r2SCAN+rVV10, quasi-harmonic to first order, at constant pressure, with the electrons' part, if any run on LiYS2 (R-3m, #166) finished: Cp(300 K) from r2SCAN = 94.8 J/(mol K)
r2SCAN, quasi-harmonic to first order, at constant pressure, with the electrons' part, if any run on AuGe2 (Pbca, #61) finished: Cp(300 K) from r2SCAN = 74.1 J/(mol K)
r2SCAN, quasi-harmonic to first order, at constant pressure, with the electrons' part, if any run on Ag16InB15Se32 (I-4) finished: Cp(300 K) from r2SCAN = 1408 J/(mol K)
r2SCAN+rVV10, quasi-harmonic to first order, at constant pressure, with the electrons' part, if any run on La2InTe (Cmcm) finished: Cp(300 K) from r2SCAN = 101.2 J/(mol K)
r2SCAN, quasi-harmonic to first order, at constant pressure, with the electrons' part, if any run on ZrGeO4 (I41/a) finished: Cp(300 K) from r2SCAN = 108.0 J/(mol K)
r2SCAN, quasi-harmonic to first order, at constant pressure, with the electrons' part, if any run on Cr4SnSe8 (F-43m, #216) finished: Cp(300 K) from r2SCAN = 308 J/(mol K)
r2SCAN+rVV10, quasi-harmonic to first order, at constant pressure, with the electrons' part, if any run on ZnAl2GeN4 (I-42m, #121) finished: Cp(300 K) from r2SCAN = 131.2 J/(mol K)
r2SCAN, quasi-harmonic to first order, at constant pressure, with the electrons' part, if any run on ThTaN3 (Pnma) finished: Cp(300 K) from r2SCAN = 101.0 J/(mol K)